Calculated properties

tetragonal Li$_{4}$BN$_{2}$(N$_{3}$) (P4/mmm) was studied in r²SCAN+rVV10, where its cell volume (Z = 1) equals 121.8 Å³.

monoclinic Sr$_{8}$AlHf$_{7}$N$_{16}$ (C2/m) was studied in r²SCANh, where its unit cell volume equals 899.8 Å³, its number of atoms in the cell equals 64 and its volume per atom equals 14.06 Å³.